Simulation summary

Calculations on SmMn(SeO3)2Cl (P-1) with r2SCAN+U shifted to the HSE06 gap yield a long-wavelength limit of the optical refractive index n_∞ of 1.86, an ion-clamped dielectric constant of 3.44, a refractive index at a wavelength of 589 nm of 1.89, a birefringence in the long-wavelength limit of 0.044, a Δn(589 nm) of 0.046 and a constringence of 39. Calculations on Mg3MnO4 (Pm-3m) with r²SCAN yield a density ρ of 4.090 g/cm^3, a mean nearest-neighbour (NN) spacing of 2.135 Å, an a-axis length of 4.271 Å and a mean Mn-site bond distance (CN = 6) of 2.135 Å. With r2SCAN+rVV10, we obtain for Rb2S2 (P-62m) a m_e* (DOS) of 0.74 mₑ, an effective density of states at the conduction band edge at 300 K of 1.6e+19 cm⁻³, a spacing of the two lowest CBs of 0.26 eV, an effective mass of holes of 4.3 mₑ, a m_h* (DOS) of 8.3 mₑ and an effective DOS N_v (T = 300 K) of 6e+20 cm⁻³. With DFT-LDA, we obtain for a two-dimensional (2D) nanosheet of BSe (Fmm2, no. 42) (3 ML) a cleaving energy of 0.1 J/m². With HSE, we obtain for C₁₂H₃₆AgBiI₁₂N₄ (P1̄, no. 2) a calculated E_g of 2.9 eV. With r²SCAN, we obtain for a (110)-oriented GdRu₂Al₁₀ surface (Cmcm, no. 63) (terminated by 3 Al over 2 Al) an electron work function of 4.0 eV. With r²SCAN, we obtain for ordered CaPd₂Ga₀.₅Al₁.₅ (P4̄m2, no. 115) a worst-axis ρ_0λ of 22.7 ×10⁻¹⁶ Ω m². With r²SCAN, we obtain for Ni3RuB2 (C2/m) a Ni 3d orbital occupancy per atom of 8.8, a normalized first moment of the occupied Ni 3d projected density of states about E_F of -2.29 eV, a Ru 4d orbital occupancy per atom of 7.2, a normalized first moment of the occupied Ru 4d projected density of states about E_F of -3.27 eV, a B 2p orbital occupancy per atom of 2.6 and a normalized first moment of the occupied B 2p projected density of states about E_F of -5.03 eV. Calculations on NaMnSi2O6 (C2/c) (at 600 K) with r2SCAN+U yield a frequency at 50% cumulative lattice thermal conductivity for 100 nm grains of 105 1/cm and a frequency at 90% cumulative lattice thermal conductivity for 100 nm grains of 466 1/cm. Calculations on D03 Fe₃Co (T = 600 K) with r²SCAN yield a cutoff frequency for 50% of the phonon heat transport of 183 1/cm and a cutoff frequency for 90% of the phonon heat transport of 253 1/cm. With HSE, we obtain for Cd4Te2SeS (I-42m) a N_v*K* for holes (HSE06) of 0.9, a minimum effective mass of holes over all directions at the HSE06 level of 0.37 mₑ, a m_h* in the heaviest direction (HSE06) of 0.83 mₑ, a HSE06 minimum direct VB1–VB2 splitting near the VBM of 0.13 eV, an assured valence-band Fermi surface complexity factor N_v*K* from HSE06 of 0.9 and an assured hole DOS mass m_dh calculated with the HSE06 hybrid functional of 0.41 mₑ. Calculations on ZrMnPd₆ (P4/mmm, no. 123) with r²SCAN (remark: metallic, and in good metals electrons carry most of the heat) yield a ratio of bulk modulus to shear modulus of 2.66, a speed of sound (longitudinal) of 4.91 km s⁻¹, a speed of sound (transverse waves) of 2.46 km s⁻¹, an average acoustic velocity of 2.76 km s⁻¹, a T_Debye of 330 K and a minimal lattice thermal conductivity (k_min) of 0.88 W/m-K.